At the DFT (r2SCAN) level, Co1 Cr1 Ir1 W1 (space group Pmmm) shows a ħω_p (intraband, unscreened) of 5.39 eV, a smallest principal value of unscreened ħω_p of 5.02 eV, a lowest volume plasmon energy E_p of 15.44 eV, an opaque-surface solar absorptance α_sol of 36 %, a T_lum (film thickness 10 nm) of 9 % and a hyperbolic window width of 0.00 eV. According to DFT (r2SCAN), ordered Mg0.25Zn0.75ZrRh (space group I4mm) has a lowest zone-centre optic mode frequency (negative when imaginary) of 61.02 cm⁻¹. At the DFT (r2SCAN) level, the (11-1) face of Lu1 Mo1 O4 (space group P-1) shows a surface ionisation energy of 5.42 eV. At the r²SCAN+U level, Mg1 Mn1 O12 V4 (space group C2) shows a bulk modulus K of 57 GPa. According to DFT (r2SCAN), Au1 Mg7 (space group Fm-3m) has an ε″ (interband, 3 eV) of 3.4 and an ε″ (interband, 5 eV) of 1.4. At the r²SCAN+D3(BJ) level, Be on the In site (3-fold site) in In3 Se4 (space group R-3m) (1 in 12) (remark: doubtful) shows a substitution energy E_sub of -0.06 eV. At the r²SCAN+rVV10 level, C1 Cl7 Tc1 (space group P-1) shows a density of 2.75 g/cc, an energy relative to competing phases of 111 meV per atom and an energy of cohesion of 3.22 eV atom⁻¹. According to DFT (r2SCAN), the (211) surface of SrMg4Ag2 (space group P42/mnm) (ending in Mg over MgAg) has an out-of-plane displacement of outer magnesium atoms (positive away from the slab centre) of -0.05 Å.